At the vdW-DF-cx level, a Bi dopant on a Sc site in YScO2 [R-3m, No. 166] (substituted fraction x = 1/7) (remark: doubtful: the moment doesn't fit the electron count, so bands are partly filled on this k-mesh) shows a net spin magnetisation per cell of 0.945 μB and a maximum local spin moment of 0.079 μB.
According to r²SCAN+rVV10, monoclinic AlGa3N4 (010) [wurtzite (11-20)]/monoclinic InGa3N4 (010) [wurtzite (11-20)] has a work per unit area to separate the interface into two free surfaces of 3.97 J m⁻², a minimum distance across the interface d_min of 1.93 angstrom and an interface dipole barrier of 0.14 eV.
At the DFT-r2SCAN level, Rb4CaU3O12 [Im-3m] shows an electric field gradient asymmetry η at the uranium nucleus of 0.00.
At the DFT-PBEsol level, the (010) surface of LaBi2Sb2 [Cmcm] (13.7 Å film) shows an average nearest-neighbor distance of 3.264 angstrom, a vertical distance between the film's topmost and bottommost nuclei of 10.50 angstrom and a minimum distance between any two atoms of 3.260 angstrom.
According to DFT-r2SCAN, VSe [P63/mmc, No. 194] has a 11 component of the elastic stiffness tensor in Voigt notation of 130 GPa, a 12 component of the elastic stiffness tensor in Voigt notation of 50.7 GPa, a 13 component of the elastic stiffness tensor in Voigt notation of 63.8 GPa, a 33 component of the elastic stiffness tensor in Voigt notation of 140 GPa and a 44 component of the elastic stiffness tensor in Voigt notation of 81.1 GPa.
According to DFT-r2SCAN, KAu3Cd2 [Cmcm, No. 63] has a formation energy per atom of -0.29 eV atom⁻¹.
According to r²SCAN+rVV10, C8H7BF4O2Si [P-1, No. 2] has an electron effective mass m* of 19.00 m_e.
At the DFT-r2SCAN level, Ca2LaVN4 [Pmn21] shows a largest component of the Pockels tensor of 6.37 pm/V, a largest EO figure of merit n³r of 88.6 pm/V and a highest n³r normalized by the relative permittivity in the field direction of 4.74 pm/V.
According to DFT-r2SCAN, VMnCoIr [Pmmm, No. 47] has an interband ε2 at 3 eV of 24 and an interband ε2 at 5 eV of 9.7.
According to DFT-PBEsol, TiFeCoGe [F-43m, No. 216] has an elastic constant C12 of 191.8 GPa, an elastic constant C44 of 118.6 GPa, a maximum local spin moment of 0.629 μB, a Poisson's ratio (Voigt–Reuss–Hill average) of 0.338, a longitudinal wave speed cL in a polycrystal of 6.311 km s⁻¹ and a speed of sound (shear waves, polycrystal) of 3.120 km s⁻¹.
According to r²SCAN+rVV10, BaMgBiF [P4/nmm, No. 129] (T = 300 K) has a frequency at 50% cumulative lattice thermal conductivity of 45 cm^-1 and a frequency at 90% cumulative lattice thermal conductivity of 99 cm^-1.
According to r²SCAN shifted to the HSE06 gap, TlCdF3 [R3c, No. 161] has an E_onset (direct absorption, α = 1/μm) of 5.26 eV, a calculated energy difference ΔE (absorption onset minus band gap) of 0.11 eV, an E_onset (direct absorption, α = 10/μm) of 5.35 eV, a direct contribution to the absorption coefficient at 589 nm of 0.00 per μm and a limiting efficiency of a 0.5-micrometre-thick solar cell based on the direct absorption spectrum of 0.0 %.
According to DFT-r2SCAN, CaSe2 [I4/mcm, No. 140] (T = 300 K) has a 50% thermal conductivity accumulation frequency at 100 nm grain size of 71 cm^-1 and a 90% thermal conductivity accumulation frequency at 100 nm grain size of 139 cm^-1.
At the HSE06+BSE level, Li2O [Pnma, No. 62] (+1.5% [001] uniaxial strain) shows an Eb^exc of the direct-exciton ground state of 0.937 eV, a first bright exciton energy EX of 6.458 eV and a refractive index at λ = 589 nm from the Bethe–Salpeter equation of 1.810. Measurements on unstrained Li2O (antifluorite (C1), Fm-3m) find a refractive index of 1.644 (at 589 nm).
According to DFT-HSE06, GaScN2 [C2/m] has a mean atomic volume of 10.4 Å3/atom.
According to DFT-r2SCAN, L12 PuPd3 (111) [Pm-3m, No. 221] (d_slab = 7.0 Å) has an average DOS within approximately ±0.2 eV of the Fermi level of 3.465 states/eV per atom.
According to r²SCAN+rVV10, GeAsTe2 [Pmmm] has a 44 component of the elastic stiffness tensor in Voigt notation of 13.1 GPa, a 55 component of the elastic stiffness tensor in Voigt notation of 12.7 GPa and a 66 component of the elastic stiffness tensor in Voigt notation of 63.8 GPa.
According to DFT-r2SCAN, ZnIrF6 [P-31c] has a largest sphere-integrated spin magnetisation of 0.52 μB, a mean spin splitting ⟨ΔEs⟩ of the filled bands (topmost 1 eV) of 0.006 eV, a mean spin-splitting energy over the first 1 eV of the unoccupied bands of 0.00 eV and a stabilization energy of the best altermagnetic state over the best competing magnetic state of 0.0 meV per magnetic atom.
According to DFT-r2SCAN, La11Pd4Zn9 [Cmmm, No. 65] has a mean Bader atomic volume of lanthanum of 24.4 Å^3, a mean Bader atomic volume of palladium of 24.8 Å^3 and a mean Bader atomic volume of zinc of 25.7 Å^3.
At the DFT-r2SCAN level, NaCaBe2(BO3)2F [Cc, No. 9] (remark: signs depend on the cell's orientation) shows an electronic term of the EO tensor element r42 of -0.17 pm/V, an electronic term of the EO tensor element r13 of 0.14 pm/V, an electronic term of the EO tensor element r11 of -0.22 pm/V, an electronic term of the EO tensor element r23 of -0.15 pm/V, an electronic term of the EO tensor element r62 of -0.09 pm/V and an electronic term of the EO tensor element r51 of 0.16 pm/V.
At the DFT-r2SCAN level, CaLa [P-3m1] shows a mean Bader atomic volume of calcium of 29.2 Å^3 and a mean Bader atomic volume of lanthanum of 47.4 Å^3.
According to DFT-r2SCAN, AgCoSe2 [R3m, No. 160] has an energy above the convex hull of 36 meV/atom, an energy of cohesion of 3.39 eV atom⁻¹ and a density ρ of 7.10 g/cm³.
At the DFT-r2SCAN level, MoPt3 [I4/mmm, No. 139] shows an interband ε2 at 3 eV of 32 and an interband ε2 at 5 eV of 6.6.
At the DFT-HSE06 level, ordered PbI1.5Br0.5 [P-3m1, No. 164] shows a calculated min. direct gap of 2.621 eV and a mh* (harmonic average over directions) of 0.685 m_e.
According to DFT-r2SCAN, SrY2Se4 [P2/m, No. 10] has a mean atomic volume of 30.4 Å3/atom.
At the DFT-r2SCAN level, ordered AlP0.4As0.4Sb0.2 [R3m, No. 160] shows a density ρ of 3.365 g/cm³, an average nearest-neighbor distance of 2.431 angstrom, a unit-cell parameter a of 4.025 angstrom, a lattice constant c of 49.44 angstrom and an average of the 4 shortest interatomic distances from the Al site of 2.469 angstrom.
At the r²SCAN with HSE06 band edges level, a Zn antisite on the S site in wurtzite ZnS shows a N_unpaired (q = +2) of 0.00, a N_unpaired (q = +1) of 1, a N_unpaired (q = 0) of 0.00 and a N_unpaired (q = -1) of 1.
At the DFT-r2SCAN level, LaAg4Zn [F-43m, No. 216] shows an occupation n_3d per Zn atom of 10 and an occupied Zn 3d band centre relative to EF of -7.27 eV.
According to DFT-r2SCAN, RbK2GdF6 [C2/m, No. 12] has a hole eff. mass (4° from bc-plane normal) of 21 m_e.
According to DFT-r2SCAN, Rh4Sn3Te [Pm, No. 6] has a R(450 nm) of 48 %, a R(550 nm) of 51 %, a R(633 nm) of 53 % and a R(650 nm) of 53 %.
At the DFT-HSE06 level, ordered RbIn0.5Ga0.5F3 [R-3, No. 148] shows a calculated minimum vertical gap between the valence and conduction bands of 4.91 eV and a calculated SOC-corrected band gap of 4.57 eV.
According to DFT-r2SCAN, Ag5Pt [Cmmm, No. 65] has a minimum optical phonon frequency ω_min at the Γ point (imaginary modes negative) of 92.89 cm^-1.